At the r²SCAN level, Ta3TiGe2C2 (space group P3m1) shows a mean Bader basin volume (Ti) of 9.3 Å³, a mean Bader basin volume (Ta) of 12.9 Å³, a mean Bader basin volume (Ge) of 19.8 Å³ and a mean Bader basin volume (C) of 11.8 Å³.

According to r2SCAN+rVV10, K4H3Cl (space group Cmmm) has a mean Bader basin volume (K) of 23.6 Å³, a mean Bader basin volume (H) of 22.5 Å³ and a mean Bader basin volume (Cl) of 36.5 Å³.

According to r2SCAN+rVV10, Sn2InBiTe5 (space group Cmc2_1) has a mean Bader basin volume (Bi) of 26.2 Å³, a mean Bader basin volume (In) of 22.8 Å³, a mean Bader basin volume (Sn) of 29.1 Å³ and a mean Bader basin volume (Te) of 39.4 Å³.

According to r2SCAN+rVV10, CeK2S3 (space group C2/m) has a mean Bader basin volume (K) of 21.2 Å³, a mean Bader basin volume (Ce) of 18.9 Å³ and a mean Bader basin volume (S) of 34.9 Å³.

According to r2SCAN+U, FeAgBaF7 (space group Cc) has a mean Bader basin volume (Ag) of 15.0 Å³, a mean Bader basin volume (Ba) of 24.4 Å³, a mean Bader basin volume (Fe) of 7.1 Å³ and a mean Bader basin volume (F) of 13.9 Å³.

At the r2SCAN+rVV10 level, CuSO3 (space group C2/m) shows a mean Bader basin volume (Cu) of 11.7 Å³, a mean Bader basin volume (S) of 12.1 Å³ and a mean Bader basin volume (O) of 14.0 Å³.

At the r2SCAN+U level, CoP3O9 (space group P2_12_12_1) shows a mean Bader basin volume (Co) of 7.5 Å³, a mean Bader basin volume (P) of 2.8 Å³ and a mean Bader basin volume (O) of 14.9 Å³.

According to r²SCAN, PuCe2Ca3N6 (space group C2/m) has a mean Bader basin volume (Ca) of 12.6 Å³, a mean Bader basin volume (Ce) of 16.6 Å³, a mean Bader basin volume (Pu) of 16.9 Å³ and a mean Bader basin volume (N) of 16.3 Å³.

According to r²SCAN, In6MgCa2 (space group P6/mmm) has a mean Bader basin volume (Ca) of 15.4 Å³, a mean Bader basin volume (Mg) of 10.4 Å³ and a mean Bader basin volume (In) of 32.0 Å³.

At the r2SCAN+rVV10 level, Bi2SbTe3 (space group P-3m1) shows a mean Bader basin volume (Bi) of 31.5 Å³, a mean Bader basin volume (Sb) of 26.3 Å³ and a mean Bader basin volume (Te) of 38.2 Å³.

At the r2SCAN+U+rVV10 level, TiOI (space group Pmmn) shows a mean Bader basin volume (Ti) of 9.6 Å³, a mean Bader basin volume (O) of 13.6 Å³ and a mean Bader basin volume (I) of 41.7 Å³.

At the r²SCAN level, CaPaP2O8 (space group P-1) shows a mean Bader basin volume (Ca) of 11.6 Å³, a mean Bader basin volume (Pa) of 16.3 Å³, a mean Bader basin volume (P) of 2.7 Å³ and a mean Bader basin volume (O) of 13.6 Å³.

According to r²SCAN, K2SiTe3O12 (space group R-3m) has a mean Bader basin volume (K) of 21.2 Å³, a mean Bader basin volume (Si) of 2.5 Å³, a mean Bader basin volume (Te) of 8.3 Å³ and a mean Bader basin volume (O) of 14.0 Å³.

According to r²SCAN, ZnMg14Sb (space group P-6m2) has a mean Bader basin volume (Mg) of 12.7 Å³, a mean Bader basin volume (Zn) of 44.1 Å³ and a mean Bader basin volume (Sb) of 50.9 Å³.

At the r²SCAN level, LaGaO3 (space group P4/mbm) shows a mean Bader basin volume (La) of 17.4 Å³, a mean Bader basin volume (Ga) of 6.5 Å³ and a mean Bader basin volume (O) of 11.6 Å³.

At the r2SCAN+U level, PuLiK2Br6 (space group P2_1/c) shows a mean Bader basin volume (K) of 22.5 Å³, a mean Bader basin volume (Li) of 4.2 Å³, a mean Bader basin volume (Pu) of 21.3 Å³ and a mean Bader basin volume (Br) of 41.8 Å³.

At the r²SCAN level, Mg2Ag2Zn15 (space group R-3m) shows a mean Bader basin volume (Mg) of 7.2 Å³, a mean Bader basin volume (Ag) of 20.0 Å³ and a mean Bader basin volume (Zn) of 16.0 Å³.

At the r²SCAN level, Ba2(CN2)F2 (space group P-3m1) shows a mean Bader basin volume (Ba) of 25.8 Å³, a mean Bader basin volume (C) of 8.8 Å³, a mean Bader basin volume (N) of 21.5 Å³ and a mean Bader basin volume (F) of 16.5 Å³.

According to r²SCAN, SnCr4Se8 (space group R-3m) has a mean Bader basin volume (Cr) of 10.6 Å³, a mean Bader basin volume (Sn) of 20.1 Å³ and a mean Bader basin volume (Se) of 29.7 Å³.

At the r²SCAN level, Cr8Mn3AgS16 (space group R3m) shows a mean Bader basin volume (Ag) of 20.6 Å³, a mean Bader basin volume (Mn) of 13.9 Å³, a mean Bader basin volume (Cr) of 9.8 Å³ and a mean Bader basin volume (S) of 23.7 Å³.

According to r²SCAN, Al2InMg (space group P4mm) has a mean Bader basin volume (Mg) of 7.5 Å³, a mean Bader basin volume (In) of 28.1 Å³ and a mean Bader basin volume (Al) of 21.4 Å³.

According to r2SCAN+rVV10, YRbSe2 (space group P6_3/mmc) has a mean Bader basin volume (Rb) of 28.1 Å³, a mean Bader basin volume (Y) of 15.4 Å³ and a mean Bader basin volume (Se) of 38.4 Å³.

At the r2SCAN+rVV10 level, ScAgTe2 (space group P-4m2) shows a mean Bader basin volume (Ag) of 24.3 Å³, a mean Bader basin volume (Sc) of 12.8 Å³ and a mean Bader basin volume (Te) of 43.8 Å³.

According to r²SCAN, AuHfSi (space group Cmcm) has a mean Bader basin volume (Hf) of 13.7 Å³, a mean Bader basin volume (Au) of 21.5 Å³ and a mean Bader basin volume (Si) of 16.1 Å³.